| Formula | Method | γ_int [J/m^2] |
|---|---|---|
| interface between ZrGa2 and β-Ga2O3(001) | r2SCAN meta-GGA | -0.28 |